Computed values

ytterbium(II) iodide (YbI2) (P-3m1) by r2SCAN+rVV10 => electron affinity E_EA of the free-standing monolayer 2.68 eV, monolayer thickness t (top to bottom atomic plane) 3.59 Å, layer strain upon isolation from the bulk 0.0 %, layer-to-layer distance in the crystal 6.98 Å, closest interlayer contact distance 4.25 Å
Bi2MnTe4 (R-3m) by r2SCAN+rVV10 => electron affinity E_EA of the free-standing monolayer 3.99 eV, single-layer total magnetization 5 μB per formula unit, monolayer thickness t (top to bottom atomic plane) 10.86 Å, layer strain upon isolation from the bulk -0.3 %, layer-to-layer distance in the crystal 13.91 Å, closest interlayer contact distance 3.95 Å
BiAuCl4 (C2/c) by r2SCAN+rVV10 => electron affinity E_EA of the free-standing monolayer 3.97 eV, monolayer thickness t (top to bottom atomic plane) 6.32 Å, layer-to-layer distance in the crystal 7.65 Å, closest interlayer contact distance 3.41 Å